Compound & Space group & Functional & Result \\
\hline
Ga₂GeSr₂ & C2/m & DFT-r2SCAN & unscreened plasma energy of free electrons 2.67 eV; least unscreened plasma energy over polarisations 1.18 eV; lowest plasmon 12.19 eV; sunlight absorbed by an opaque piece 52 %; daylight through a 10 nm film 28 %; width of hyperbolic range 0.24 eV \\
BiLa₄NSe₂ & Cmcm & r2SCAN+rVV10 & unscreened plasma energy of free electrons 2.06 eV; least unscreened plasma energy over polarisations 1.34 eV; lowest plasmon 11.70 eV; sunlight absorbed by an opaque piece 65 %; daylight through a 10 nm film 51 %; width of hyperbolic range 0.00 eV \\
Au₃Bi₄Pd₂ & C2/m & DFT-r2SCAN & unscreened plasma energy of free electrons 4.58 eV; least unscreened plasma energy over polarisations 3.73 eV; lowest plasmon 11.34 eV; plasmonic quality −ε1/ε2 at 633 nm 0.19; sunlight absorbed by an opaque piece 37 %; daylight through a 10 nm film 20 % \\
C₂₀H₂₀AsF₆O₄S₁₂ & P1̄ & r2SCAN+rVV10 & unscreened plasma energy of free electrons 0.59 eV; least unscreened plasma energy over polarisations 0.02 eV; lowest plasmon 0.58 eV; width of clear window above plasmon 2.14 eV; sunlight absorbed by an opaque piece 88 %; daylight through a 10 nm film 93 % \\
Ti₃Zn & I4/mmm & DFT-r2SCAN & unscreened plasma energy of free electrons 2.70 eV; lowest plasmon 15.64 eV; plasmonic quality −ε1/ε2 at 633 nm 0.09; sunlight absorbed by an opaque piece 40 %; daylight through a 10 nm film 21 %; mean interband ε2 from 800 to 2500 nm 44 \\
Bi₂Ti₄V & I4/mcm & DFT-r2SCAN & unscreened plasma energy of free electrons 2.14 eV; least unscreened plasma energy over polarisations 1.69 eV; lowest plasmon 16.50 eV; sunlight absorbed by an opaque piece 45 %; daylight through a 10 nm film 19 %; width of hyperbolic range 0.00 eV \\
BCo₂HfSi & I4mm & DFT-r2SCAN & unscreened plasma energy of free electrons 4.54 eV; least unscreened plasma energy over polarisations 3.79 eV; lowest plasmon 19.35 eV; plasmonic quality −ε1/ε2 at 633 nm 0.13; sunlight absorbed by an opaque piece 43 %; daylight through a 10 nm film 28 % \\
Au₄InP₁₀ & R3m & DFT-r2SCAN & unscreened plasma energy of free electrons 2.02 eV; least unscreened plasma energy over polarisations 1.24 eV; sunlight absorbed by an opaque piece 62 %; daylight through a 10 nm film 34 %; mean interband ε2 from 800 to 2500 nm 5.4 \\
CaPd₂Zn₉ & P6/mmm & DFT-r2SCAN & unscreened plasma energy of free electrons 5.40 eV; least unscreened plasma energy over polarisations 5.30 eV; lowest plasmon 11.79 eV; plasmonic quality −ε1/ε2 at 633 nm 0.83; sunlight absorbed by an opaque piece 29 %; daylight through a 10 nm film 25 % \\
Au₄Ba₃Mg₂ & C2/m & DFT-r2SCAN & unscreened plasma energy of free electrons 3.23 eV; least unscreened plasma energy over polarisations 2.73 eV; lowest plasmon 7.57 eV; plasmonic quality −ε1/ε2 at 633 nm 0.74; sunlight absorbed by an opaque piece 38 %; daylight through a 10 nm film 43 % \\
AuCa₃Sn₂ & P4/mmm & DFT-r2SCAN & unscreened plasma energy of free electrons 5.49 eV; least unscreened plasma energy over polarisations 3.07 eV; lowest plasmon 11.94 eV; plasmonic quality −ε1/ε2 at 633 nm 0.72; sunlight absorbed by an opaque piece 32 %; daylight through a 10 nm film 40 % \\
Cu7Ag & P4/mmm & DFT-r2SCAN & unscreened plasma energy of free electrons 8.69 eV; least unscreened plasma energy over polarisations 8.52 eV; plasmonic quality −ε1/ε2 at 633 nm 1.4; sunlight absorbed by an opaque piece 18 %; daylight through a 10 nm film 41 %; mean interband ε2 from 800 to 2500 nm 2.4 \\